[DFT-r2SCAN] TmPt7Sn2 (I4/mmm): λ × mean-squared phonon energy = 41.8 meV², α²F-weighted log-average phonon energy from r2SCAN = 10.0 meV